Calculated properties

Formula; Space group; Method; Result
NiFe2O2F4; P42/mnm; r2SCAN+U; "largest altermagnetic splitting 0.51 eV; mean altermagnetic splitting 0.100 eV; lead of the best altermagnetic order over the best other 16.2 meV per magnetic atom"
MnFeF6; C2/c; r2SCAN+U; "largest altermagnetic splitting 0.21 eV; lead of the best altermagnetic order over the best other 1.7 meV per magnetic atom"
Fe2CrBr6; Pnnm; r2SCAN+U+rVV10; "largest altermagnetic splitting 0.31 eV; mean altermagnetic splitting 0.086 eV; lead of the best altermagnetic order over the best other 7.1 meV per magnetic atom"
TlMoF4; I41md; r2SCAN+U; "largest altermagnetic splitting 0.28 eV; mean altermagnetic splitting 0.037 eV; lead of the best altermagnetic order over the best other 5.6 meV per magnetic atom"
Mn2O3(OH); Pmc21; r2SCAN+U; "largest altermagnetic splitting 0.05 eV; mean altermagnetic splitting 0.010 eV; lead of the best altermagnetic order over the best other 0.0 meV per magnetic atom"
Mn2FeCl6; Pnnm; r2SCAN+U+rVV10; "largest altermagnetic splitting 0.44 eV; mean altermagnetic splitting 0.094 eV; lead of the best altermagnetic order over the best other 10.7 meV per magnetic atom"
V2OBr2; I4/mmm; r2SCAN+U; "largest altermagnetic splitting 1.40 eV; mean altermagnetic splitting 0.516 eV; lead of the best altermagnetic order over the best other 0.4 meV per magnetic atom"
Ni2VO4F; I41/amd; r2SCAN+U; "largest altermagnetic splitting 0.38 eV; mean altermagnetic splitting 0.079 eV; lead of the best altermagnetic order over the best other 6.6 meV per magnetic atom"
MnCl2; Pnnm; r2SCAN+U+rVV10; "largest altermagnetic splitting 0.39 eV; mean altermagnetic splitting 0.089 eV; lead of the best altermagnetic order over the best other 14.5 meV per magnetic atom"
BiCoO4; I41md; r2SCAN+U; "largest altermagnetic splitting 0.40 eV; mean altermagnetic splitting 0.069 eV; lead of the best altermagnetic order over the best other 24.3 meV per magnetic atom"
Na2MnFeO4; P2/c; r²SCAN; "largest altermagnetic splitting 0.33 eV; mean altermagnetic splitting 0.109 eV; lead of the best altermagnetic order over the best other 0.0 meV per magnetic atom"
Rb2BeCo2Se4; P42/nnm; r²SCAN; "largest altermagnetic splitting 0.47 eV; mean altermagnetic splitting 0.079 eV; lead of the best altermagnetic order over the best other 0.3 meV per magnetic atom"